Calculated properties

HfZrSe₂Te₂ (space group P2/m, monoclinic) / HSE06+D3(BJ) / cell volume V (6 atoms): 156.2 Å³ / volume per atom: 26.03 Å³
YCo₃Sn₂ (space group P6/mmm, hexagonal) / DFT-r2SCAN / unit-cell volume (6 atoms): 105.2 Å³
Nb₅Se₈ (space group C2/m, monoclinic) / r²SCAN+rVV10 / cell volume: 541.6 Å³ / number of formula units Z: 2 / volume per atom: 20.83 Å³
Na3LiF4 (space group Pm-3m) / PET-OMat-S+D3(BJ) (machine-learned potential) / cell volume V: 91.77 Å³ / number of formula units Z: 1
aluminium (space group Fm-3m, cubic) / EAM (force field) / cell volume (4 atoms): 66.44 Å³
La₃CeCo₂Ni₂N₂ (space group Fmmm, orthorhombic) / SevenNet-l3i5 (machine-learned potential) / cell volume V (Z = 4): 746.6 Å³
yttrium monoaluminate (space group P3m1, trigonal) / DFT-r2SCAN / cell volume V (Z = 1): 60.99 Å³
GdPtAl (space group Pnma, orthorhombic) / DFT-r2SCAN / volume of the conventional unit cell (12 atoms): 239.4 Å³ / volume per atom: 19.95 Å³
La₄P₃Sb (space group Cmmm, orthorhombic) / DFT-PBEsol / volume of the unit cell: 453.6 Å³ / number of formula units Z: 2
wurtzite-stannite copper cadmium germanium sulfide / PET-MAD-S 1.6 (machine-learned potential) / conventional cell volume (16 atoms): 316.8 Å³
CaZn3Al4 (space group P4/mmm) / DFT-r2SCAN / volume of the unit cell: 147.3 Å³ / number of atoms in the cell: 8 / volume per atom: 18.41 Å³
thallium(I) tetrachlorogallate (space group I4₁/a, tetragonal) / optB86b-vdW / conventional cell volume: 699.4 Å³ / number of atoms in the cell: 24
CsPbCl2Br (space group P4/mmm) / SevenNet-0 (machine-learned potential) / volume of the unit cell (5 atoms): 198.0 Å³ / volume per atom: 39.60 Å³
K₆OBr₄ (space group R-3c, rhombohedral) / DFT-PBEsol / unit cell volume (hexagonal axes): 2103 Å³ / number of atoms in the cell: 66 / volume per atom: 31.86 Å³
K4Pd2S3O3 (space group Cm) / SevenNet-l3i5 (machine-learned potential) / conventional cell volume: 483.5 Å³ / number of atoms in the cell: 24
CoNi₃Cu₄ (space group P4mm, tetragonal) / DFT-r2SCAN / unit cell volume (8 atoms): 88.29 Å³ / volume per atom: 11.04 Å³